{"compound": "ZnSeO3", "space_group": "C2/m", "method": "r2SCAN+rVV10", "hole density-of-states effective mass [mₑ]": 3.2, "valence band effective density of states Nv at 300 K [cm^-3]": 1.4e+20, "VB1–VB2 splitting [eV]": 0.54}